First-principles data

Crystal & Symmetry & System & Method & Energy separation between spin-up and spin-down conduction band edges from one-shot GW on r2SCAN [eV] & Valence band edge spin splitting (G0W0 on r2SCAN) [eV] \\
\hline
monoclinic BiFeO4 & P2/c & start: r²SCAN & G₀W₀@r2SCAN & 0.00 & 0.00 \\